Within r2SCAN+rVV10, the (001) face of HgCa₂Sb (Amm2) is found to have a surface formation energy of 0.60 J m-2.